{"compound": "CuScSnTe3", "space_group": "P2_1/m, No. 11", "method": "r2SCAN+rVV10", "magnitude of the Sc quadrupole coupling constant [MHz]": 5.88, "highest ν_NQR(Sc) [MHz]": 1.26, "EFG tensor eigenvalue Vzz for Sn [×10²¹ V/m²]": -5.04, "asymmetry parameter of the electric field gradient at Sn": 0.42}
{"compound": "Y5Zn4Ga", "space_group": "P4/mmm, No. 123", "method": "DFT-r2SCAN", "mean Bader charge on yttrium atoms [e]": 1.48, "mean Bader charge on zinc atoms [e]": -1.46, "mean Bader charge on gallium atoms [e]": -1.57}
{"compound": "Ag2Au5Zn", "space_group": "I4/mmm", "method": "DFT-r2SCAN", "R at λ = 450 nm [%]": 43, "R at λ = 550 nm [%]": 82, "R at λ = 633 nm [%]": 89, "R at λ = 650 nm [%]": 89}
{"compound": "PbInVCl6", "space_group": "P312, No. 149", "method": "r2SCAN+U+rVV10", "basal-plane hole effective mass [mₑ]": 4.6, "m*h,∥c [mₑ]": 0.84}
{"compound": "TaPtCuZn", "space_group": "F-43m", "method": "DFT-r2SCAN", "imaginary dielectric function ε2 (interband only) at 3 eV": 13, "imaginary dielectric function ε2 (interband only) at 5 eV": 12}
{"compound": "Ag7CuF12", "space_group": "R-3", "method": "DFT-HSE06", "computed Eg [eV]": 0.0}
{"compound": "V3CoN2", "space_group": "P63/mmc", "system": "on the lattice of V3ZnN2", "method": "DFT-r2SCAN", "remark": "doubtful", "N(E) within ~0.4 eV of EF [states/eV per atom]": 0.770, "spin polarization P close to the Fermi level [%]": -5.93, "largest atomic spin magnetic moment [μB]": 1.856}
{"compound": "LaGa3", "space_group": "P6_3/mmc, No. 194", "method": "DFT-r2SCAN", "formation energy from the elements [eV atom⁻¹]": -0.7}